r2SCAN meta-GGA gives C14 LuMg2 in P63/mmc a bulk modulus K of 48 GPa.

r2SCAN+rVV10 gives the 121Sb Mössbauer spectrum of K2FrSb in Fm-3m an antimony isomer shift referenced to InSb of 1.06 mm/s and a Sb Mössbauer quadrupole coupling constant e²qQ of 0.00 mm/s.

r2SCAN+rVV10 gives TeBr2 in P1 an energy above hull (E_hull) of 33 meV atom⁻¹, a cohesive energy of 2.13 eV per atom, a mass per unit volume of 4.81 g cm⁻³ and a formation energy per atom including spin-orbit coupling of -0.300 eV per atom. When TeBr2 (phase not stated) is measured, the density is 5.24 g/cm³.

r2SCAN meta-GGA gives Co3Sn4 in C2/m a density of states at the Fermi energy of 0.49 per eV per atom.

r2SCAN meta-GGA gives TaLi2O3 in C2/m an rms displacement of O along the a axis at 298 K of 0.080 Å, a b-axis RMS displacement of O at 298 K of 0.076 Å and a r.m.s. amplitude of thermal vibration of O along the c-axis at T = 298 K of 0.080 Å.

r2SCAN meta-GGA predicts that Ga2Fe9Ge3Te8 in P-6m2 has a modulus of elasticity in shear of 15 GPa and a modulus of elasticity of 38 GPa.

r2SCAN with spin–orbit coupling gives conduction-band electrons in NbCu3SeS3 in R3m a peak thermoelectric power factor per relaxation time at 300 K of 14 ×10¹⁰ W/(m K² s), a peak thermoelectric power factor per relaxation time at 600 K of 33 ×10¹⁰ W/(m K² s) and a peak thermoelectric power factor per relaxation time at 900 K of 42 ×10¹⁰ W/(m K² s).

r2SCAN meta-GGA gives InPd2Lu2 in P4/mbm a CIE L* of 77, a color coordinate a* of 0.00, a CIELAB b* of 3 and a C* value in CIELAB color space of 3.

r2SCAN+rVV10 predicts that a (211)-oriented chalcopyrite BeGeAs2 surface has a surface energy γ of 1.16 J/m^2.

r2SCAN+U+rVV10 gives MoTlBr5 in P-1 a hole effective density of states (Nv) at 300 K of 1e+20 cm^-3, an energy separation to the next valence band of the same spin of 0.03 eV and a ΔE to VB top of opposite spin of 0.28 eV.

r2SCAN meta-GGA gives HfZr2Ir3 in Immm a bulk modulus K of 205 GPa.

r2SCAN meta-GGA gives PdCo7 in Fm-3m a mean atomic volume of 11.5 Å³ per atom.

BLYP gives bcc V (-1.5% uniaxial deformation along [111]) (remark: doubtful: the average over energy may be far from the value at the Fermi level itself, and can even change the other way) a N(E) within ~0.2 eV of EF of 1.915 states/eV per atom.

r2SCAN meta-GGA gives Al3Pt5La2 in Ibam a La 5d contribution to N(EF) in states per eV per La atom of 0.81, a La 4f contribution to N(EF) in states per eV per La atom of 0.089, a Pt 5d contribution to N(EF) in states per eV per Pt atom of 0.24 and an Al 3p contribution to N(EF) in states per eV per Al atom of 0.49.

r2SCAN+rVV10 predicts that BiMg3Sb in P3m1 has a Mg-projected mean phonon frequency of 188 1/cm, a Bi-projected mean phonon frequency of 69 1/cm and a Sb-projected mean phonon frequency of 97 1/cm.

r2SCAN+rVV10 gives BaSe3 in Cmcm a m*h,∥c of 0.18 mₑ, an a-axis hole effective mass of 0.78 mₑ and an effective hole mass parallel to b of 1.4 mₑ.

PBEsol+DMFT gives Zn4RuLu in F-43m a largest persistent d-electron local moment in the paramagnet of 0.179 μ_B, a maximum equal-time d-shell moment of 1.446 μ_B and a m*/m_band of 1.145.

r2SCAN+rVV10 gives Eu3As2S8 in R-3c a modulus of elasticity in shear of 11.1 GPa, a modulus of elasticity of 29.8 GPa, a Poisson coefficient of 0.35, a mass per unit volume of 4.41 g cm⁻³, a bulk modulus under hydrostatic loading of 32.6 GPa and a universal elastic anisotropy index of 1.2.

r2SCAN+rVV10 predicts that a random substitutional alloy of In0.244Al0.756As in F-43m has a mean atomic volume of 23.9 Å³ per atom.

PET-MAD-S 1.6 (machine-learned potential) gives WFr2OCl5 in I4mm (+1% (001) biaxial strain) an E_strained − E_unstrained of 0.188 meV atom⁻¹ and a mean in-plane stress (negative in compression) of 0.098 GPa.

r2SCAN shifted to the HSE06 gap gives PuLa6O12 in R-3 a refractive index in the long-wavelength limit of 2.02, an ε_inf of 4.07, a refractive index at a wavelength of 589 nm of 2.07, an optical birefringence (λ → ∞) of 0.050, a birefringence value (Δn) at λ = 589 nm of 0.057 and an Abbe number of 26.

r2SCAN+rVV10 shifted to the HSE06 gap predicts that alpha-TeI has a refractive index in the long-wavelength limit of 3.21, an ε_inf of 10.3, a refractive index at a wavelength of 589 nm of 4.39, an optical birefringence (λ → ∞) of 0.126, a birefringence value (Δn) at λ = 589 nm of 0.469 and an absorption threshold for vertical transitions at α = 1 μm⁻¹ of 1.86 eV. Measurements on TeI (P-1) find an electronic permittivity of 12 (α).

r2SCAN+rVV10, against HSE06's band edges predicts that Ru(V) in V2O5 in Pnma has a depth of the donor charge transition level from the CBM of 1.48 eV and an ionization energy of the deepest defect level, measured from the nearer band edge of 1.48 eV.

vdW-DF3-opt2 predicts that TiZrSnSe6 in R3 has an E_form of -0.89 eV per atom.

HSE06 hybrid DFT gives LaBa2KF8 in I4/mmm a calculated smallest direct band-gap energy Eg,dir of 8.88 eV.

EAM (force field) predicts that Pt6Ni5Al in C2/m has a Voigt–Reuss–Hill shear modulus of 55.06 GPa, an E_VRH of 151.6 GPa, an isotropic Poisson ratio (VRH) of 0.377, a longitudinal sound speed in the polycrystalline material of 4.197 km s⁻¹, a transverse sound velocity vt of the polycrystalline aggregate of 1.866 km s⁻¹ and a Debye temperature from elastic constants of 266.3 K.

r2SCAN meta-GGA gives Al2Ag6Ta in I4/mmm a mass per unit volume of 9.68 g cm⁻³, an energy above the convex hull of competing phases of 33 meV atom⁻¹, a cohesive energy of 3.67 eV per atom and a DOS at the Fermi level of 0.27 per eV per atom.

r2SCAN meta-GGA predicts that CaPb4Te5 in I4/mmm has a calculated electronic band gap of 1.33 eV.

r2SCAN+rVV10 predicts that tetragonal CoSn2(110) on 4H-CdBr2(0001) [4H polytype] (remark: this method failed a lab check: work of separation) has a work of separation of 0.21 J/m^2.

r2SCAN+rVV10 shifted to the HSE06 gap gives Rb6ICl5 in C2/m a refractive index in the long-wavelength limit of 1.58, an ε_inf of 2.50, a refractive index at a wavelength of 589 nm of 1.60, an optical birefringence (λ → ∞) of 0.001, a birefringence value (Δn) at λ = 589 nm of 0.001 and an Abbe number of 42.

r2SCAN with spin–orbit coupling gives holes in ordered AgIn0.5Al0.5Se2 in I-4 (remark: The undoped crystal's own electrons and holes change the coefficient by 10 μV/K or more up to 10¹⁸ per cm³ at 900 K, and the second set's often at heavier doping and lower temperature too. Those values hang on the gap, and on giving electrons and holes the same relaxation time. r2SCAN usually makes a gap too narrow. HSE06 gives these bands a gap of 1.57 eV) a Seebeck coefficient (1e+18 cm⁻³ doping, 600 K) of 691 uV/K, a Seebeck coefficient (1e+19 cm⁻³ doping, 600 K) of 493 uV/K, a Seebeck coefficient (1e+20 cm⁻³ doping, 600 K) of 303 uV/K and a Seebeck coefficient (1e+21 cm⁻³ doping, 600 K) of 142 uV/K.

LDA+SOC predicts that Mg5Ti3 in Pmmm has a magnetic moment of 0.06 μ_B/atom.